* NiRu$_4$Al$_5$ (space group #123): DFT (r2SCAN) L* 68, CIELAB red-green coordinate a* 9, b* value 0.00, C* 9
* dicobalt carbide (space group #58): DFT (PBEsol) lowest optical phonon frequency at Γ (imaginary shown as negative) 145.8 1/cm